Calculated properties

At the r2SCAN with spin–orbit coupling level, electron carriers in AgTiF5 (space group Immm) shows a Seebeck coefficient S at T = 300 K and doping concentration 1e+18 cm⁻³ of -701 uV/K, a Seebeck coefficient S at T = 300 K and doping concentration 1e+19 cm⁻³ of -502 uV/K, a Seebeck coefficient S at T = 300 K and doping concentration 1e+20 cm⁻³ of -304 uV/K and a Seebeck coefficient S at T = 300 K and doping concentration 1e+21 cm⁻³ of -114 uV/K.

According to HSE06, HfV3S6 (space group R-3) has a highest Gamma-point phonon wavenumber of the calculated cell of 433.0 cm-1.

At the r2SCAN+rVV10 level, Pd2GeO6 (space group C2/m) shows a stiffness coefficient c11 of 136 GPa, a stiffness coefficient c12 of 68.9 GPa, a stiffness coefficient c13 of 107 GPa, a stiffness coefficient c22 of 344 GPa, a stiffness coefficient c23 of 60.3 GPa and a stiffness coefficient c33 of 149 GPa.

At the r²SCAN level, Ba2Pd5Pt5 (space group Pmmm) shows a minimum Pd–Pt interatomic distance of 2.70 Å, a first-neighbor distance r(Pd–Pd) of 2.72 Å and a minimum Ba–Pd interatomic distance of 3.17 Å.

According to r2SCAN+rVV10, silicon lanthanum aluminum oxynitride glass (La/(Si+La+Al) = 0.25, Al/(Si+La+Al) = 0.15, N/(N+O) = 0.48) (remark: a learned potential made the glass) has a mass density ρ_m of 4.039 g/cm^3, a Young modulus of 128.187 GPa, an average cation coordination of 4.793, an average bond length of 2.043 Å and a formation energy of -2.277 eV per atom.

At the HSE06 level, neodymium chromate(V) (space group I41/amd) shows a clamped-ion dielectric permittivity ε(∞) of 3.93, an index of refraction (n) of 1.98, a Δn of 0.185, an electronic zero-frequency reflectivity R(0) of 0.109 and an electronic polarizability α_e of 10.1 Å³ per formula unit.

At the r2SCAN+rVV10 level, Y4BiAs2Se (space group P2/m) shows an imaginary part of the interband dielectric function at 0.5 eV of 3.7, an imaginary part of the interband dielectric function at 0.75 eV of 1.1, an imaginary part of the interband dielectric function at 1 eV of 1.6, an imaginary part of the interband dielectric function at 1.25 eV of 2.7, an imaginary part of the interband dielectric function at 1.5 eV of 4.7 and an imaginary part of the interband dielectric function at 2 eV of 6.8.

According to r²SCAN, Sc2Pd4Zn3 (space group C2/m) has a stiffness coefficient c44 of 58.7 GPa, a stiffness coefficient c55 of 39.4 GPa, a stiffness coefficient c66 of 66.1 GPa, a stiffness coefficient c15 of 23.0 GPa, a stiffness coefficient c25 of -7.2 GPa and a stiffness coefficient c35 of -24.4 GPa.